{"formula": "chromium(110)/rock salt-structured hafnium carbide (110) stack", "xc": "r²SCAN+rVV10", "interfacial spacing d [Å]": 1.58}
{"formula": "titanium nitride (001)/zirconia(101) (tetragonal zirconia type) stack", "xc": "r²SCAN+rVV10", "interfacial spacing d [Å]": 1.91}
{"formula": "Zn(0001) on TiO2(101) (anatase structure)", "xc": "r²SCAN+rVV10", "interfacial spacing d [Å]": 2.42}
{"formula": "CuAu(101)/rutile-structured tin dioxide (100) stack", "xc": "r²SCAN+rVV10", "interfacial spacing d [Å]": 1.72}
{"formula": "Pb(111) on MgTiO3(0001) (ilmenite structure)", "xc": "r²SCAN+rVV10", "interfacial spacing d [Å]": 2.42}
{"formula": "niobium(110)/Sr-terminated orthorhombic perovskite-structured strontium stannate (010) stack", "xc": "r²SCAN+rVV10", "interfacial spacing d [Å]": 2.45}
{"formula": "thallium(0001)/X1 oxyorthosilicate-structured lanthanum oxyorthosilicate (100) stack", "xc": "r²SCAN+rVV10", "interfacial spacing d [Å]": 2.76}